First-principles data

We ran DFT-r2SCAN on CoRh9Pt2 [P4/mmm] and found that its hull distance is 32 meV atom⁻¹, its cohesive energy E$_c$ is 5.43 eV atom⁻¹, its N(E$_F$) is 1.19 per eV per atom, its γ$_{bare}$ is 33.7 mJ/(mol K²), its mass density is 13.76 g/cm^3 and its energy of formation including the spin-orbit interaction is -0.010 eV atom⁻¹.
When La$_5$Rh$_2$Ag$_2$ [Cmce] is calculated with DFT-r2SCAN, the hull distance is 48 meV atom⁻¹, the cohesive energy E$_c$ is 4.50 eV atom⁻¹, the N(E$_F$) is 1.05 per eV per atom, the γ$_{bare}$ is 22.32 mJ/(mol K²) and the mass density is 7.45 g/cm^3.
When AsTe$_2$ [Pnma] is calculated with r²SCAN+rVV10, the hull distance is 95 meV atom⁻¹, the cohesive energy E$_c$ is 2.60 eV atom⁻¹, the N(E$_F$) is 0.31 per eV per atom, the γ$_{bare}$ is 2.19 mJ/(mol K²), the mass density is 6.28 g/cm^3 and the energy of formation including the spin-orbit interaction is 0.091 eV atom⁻¹.
When SrZrPd$_6$ [P4/mmm] is calculated with DFT-r2SCAN, the hull distance is 55 meV atom⁻¹, the cohesive energy E$_c$ is 4.65 eV atom⁻¹, the N(E$_F$) is 0.28 per eV per atom, the γ$_{bare}$ is 5.28 mJ/(mol K²) and the mass density is 9.82 g/cm^3.
We ran r²SCAN+rVV10 on TlZrH$_2$Cl$_8$ [C2/m] and found that its hull distance is 65 meV atom⁻¹, its cohesive energy E$_c$ is 3.28 eV atom⁻¹, its N(E$_F$) is 0.13 per eV per atom, its γ$_{bare}$ is 3.8 mJ/(mol K²), its mass density is 3.23 g/cm^3 and its energy of formation including the spin-orbit interaction is -1.307 eV atom⁻¹.
When Mg$_3$MoO$_6$ [R$\bar{3}$] is calculated with DFT-r2SCAN, the C$_V$,m at 50 K is 16 J/(mol K), the C$_V$,m at 100 K is 64 J/(mol K), the C$_V$,m at 200 K is 144 J/(mol K), the C$_V$,m at 298 K is 186 J/(mol K), the C$_V$,m at 600 K is 230 J/(mol K) and the C$_V$,m at 1000 K is 242 J/(mol K).
We ran r²SCAN, quasi-harmonic to first order, at constant pressure, with the electrons' part, if any on Ni$_2$SbTe [P$\bar{6}$m2] and found that its r2SCAN isobaric heat capacity at 300 K is 100.4 J/(mol K).
When GdZrAu$_2$Ga$_2$ [P$\bar{6}$m2] is calculated with DFT-r2SCAN, the hull distance is 8 meV atom⁻¹, the cohesive energy E$_c$ is 4.47 eV atom⁻¹, the N(E$_F$) is 0.42 per eV per atom, the γ$_{bare}$ is 5.94 mJ/(mol K²), the mass density is 10.92 g/cm^3 and the energy of formation including the spin-orbit interaction is -0.794 eV atom⁻¹.